Calculated properties

## BaAg2Pa2S7 in I4/mmm
r2SCAN+rVV10 results
effective mass of holes in the a–b plane: 0.40 m₀
c-axis hole effective mass: 8.1 m₀

## Cd4MnS4Se in I-4
DFT-PBEsol results
compression modulus: 60 GPa

## Ge(TeO3)2 in P21/c, at 300 K
DFT-r2SCAN results
third- to second-order force ratio F3/F2 in percent at classical thermal displacements: 14
percentage of the inverse lifetime of heat-carrying phonons due to four-phonon collisions: 6
coherence contribution to lattice thermal conductivity in percent: 3

## Ti8CN2 in C2/m
DFT-r2SCAN results
compression modulus: 167 GPa